formula & space group & system & theory & result \\
\hline
BiCrNbO$_{6}$ & Cmm2 & at 600 K & r²SCAN+U & lattice thermal conductivity (a) 2.3 W/(m K); lattice thermal conductivity (b) 2.2 W/(m K); lattice thermal conductivity (c) 2.5 W/(m K) \\
BPt$_{3}$SrZn & P6/mmm & - & r²SCAN & plasma frequency 4.73 eV; rms Fermi velocity 7.16 ×10⁵ m/s; resistivity times mean free path 17.2 ×10⁻¹⁶ Ω m²; lowest plasma frequency 3.95 eV; highest plasma frequency 6.00 eV; resistivity times mean free path along best axis 11.8 ×10⁻¹⁶ Ω m² \\
Nb3Ge on α-Ga2O3(11-20) & - & - & r²SCAN & interface energy -2.08 J/m² \\
MgGaAlSe4 & I-4 & - & r²SCAN+rVV10 & nearest neighbours (Al–Se) 2.40 Å; nearest neighbours (Ga–Se) 2.41 Å; nearest neighbours (Mg–Se) 2.58 Å \\